Simulation summary

compound	space group	case	observed	functional	remark	result
SrCo2(PO4)2	P-1	-	-	r2SCAN+U	-	nearest neighbours (P–O) 1.51 Å; nearest neighbours (Co–O) 2.00 Å; nearest neighbours (Sr–O) 2.53 Å
Cs2GeTeS2	C2/m	-	-	r2SCAN+rVV10	-	electron density of states mass 2.1 m_e; effective density of conduction states at 300 K 7.6e+19 per cm³; distance to the next conduction band 0.34 eV; hole mass 1.1 m_e; hole density of states mass 1.2 m_e; effective density of valence states at 300 K 3.5e+19 per cm³
barium beryllium zirconium chloride Ba3BeZr6Cl18	R-3c	-	-	r2SCAN+rVV10	-	mean Bader basin volume (Ba) 27.8 Å³; mean Bader basin volume (Be) 13.3 Å³; mean Bader basin volume (Zr) 14.4 Å³; mean Bader basin volume (Cl) 29.1 Å³
yttrium titanium sulfide Y2TiS5	Pnma	ISPIN = 1	-	r2SCAN+rVV10	-	calculated band gap 1.1 eV
Mn8Co13Sb8	R3m	(11-20) surface	-	r²SCAN	-	surface energy 1.5 J/m2
Pb3GeS2Se2	Cmmm	-	-	r²SCAN	-	onset of strong absorption (10 per μm) 1.488 eV; reflectance at 589 nm 51.05 %; refractive index at 589 nm 5.398; extinction coefficient at 589 nm 1.783; refractive index at 193 nm 0.802; extinction coefficient at 193 nm 1.614
TbCu4Al8	I4/mmm	-	-	r²SCAN	-	volume 15 Å³/atom
perovskite BaZrS3	-	-	-	r2SCAN+rVV10 and r2SCAN	-	electron Frohlich coupling 1.21; electron polaron binding 47 meV; electron polaron mass 0.43 m_e; mean longitudinal polar phonon 38 meV
ordered W0.5Mo0.5Ni	P4/mmm	tantalum replacing tungsten, 1 out of 8	-	r2SCAN+rVV10+SOC	-	density of states within about 0.4 eV of the Fermi level 0.881 states/eV per atom
quartz-type GaAsO4	-	arsenic self-interstitial, at the allowed chemical potentials that minimize its formation energy	-	r2SCAN with HSE06 band edges	further charges may be stable	formation energy with Fermi level in mid gap 3.28 eV
double perovskite Sr2CuIrO6	-	-	-	HSE	-	calculated band gap 1.8 eV
TaxW1−xB (x = 0.733)	Cmcm	random substitutional alloy	-	r²SCAN	-	mixing energy -8.3 meV/atom; interaction parameter -0.085 eV per shared site; density 14.58 g/cm³; volume above Vegard's law -0.2 %
Ca2PBr	R-3m	-	-	LDA	-	lowest optical phonon at the zone centre (negative if imaginary) 87.97 cm⁻¹
AgAlTeSe	I2_12_12_1	hole carriers	-	HSE06 with spin–orbit coupling	-	Seebeck coefficient at 600 K (doping 1e+18 per cm³) 637 μV/K; Seebeck coefficient at 600 K (doping 1e+19 per cm³) 441 μV/K; Seebeck coefficient at 600 K (doping 1e+20 per cm³) 262 μV/K; Seebeck coefficient at 600 K (doping 1e+21 per cm³) 126 μV/K
titanium oxide Ti4O7	P1	-	Ti4O7 (P-1): Curie-Weiss temperature = -28.84 K (single crystal, Curie-Weiss fit above the transition up to 500 K, with temperature-independent term, magnetic susceptibility)	r2SCAN+U	-	Curie Weiss temperature 30 K
Zr3RhPt2Zn3 intermetallic	P-62m	-	-	r²SCAN	-	nearest neighbours (Rh–Zn) 2.60 Å; nearest neighbours (Pt–Zn) 2.67 Å; nearest neighbours (Zr–Pt) 2.81 Å
Ca4NF5	Immm	-	-	r²SCAN	-	gap slope with pressure 38.7 meV/GPa; calculated gap slope with log volume -2.79 eV; calculated least direct gap slope with log volume -2.79 eV; hydrostatic bulk modulus 72.2 GPa
Fm-3m Al(100) on Ia-3 In2O3(100), fit 3	-	-	-	r2SCAN+rVV10	-	shortest distance across 1.81 Å
Cs2Au2Hg	C2/c	-	-	r²SCAN	-	energy above hull 23 meV/atom; cohesive energy 2.05 eV/atom; density 7.83 g/cm³; formation energy with spin-orbit coupling -0.285 eV/atom
scandium iron oxide ScFeO3	P4mm	-	-	r2SCAN0	-	calculated band gap 5.2 eV
cubic Mg3P2	-	-	-	r²SCAN	-	mean phonon frequency (Mg) 238 cm-1; mean phonon frequency (P) 255 cm-1
melt-quenched amorphous Co45Fe29B26 (at.%)	-	-	-	r²SCAN	a learned potential made the glass	density 7.80 g/cm³
strontium zirconium tin oxide Sr2ZrSnO6	P2_1/c	at 300 kelvin	-	r²SCAN	-	median free path (heat carriers) 33 nm; median speed (heat carriers) 3.3 km/s; median lifetime (heat carriers) 9.0 ps
lead tin magnesium selenide PbSnMgSe3	P2_1/m	-	-	SOGGA	-	energy of formation -0.6 eV/atom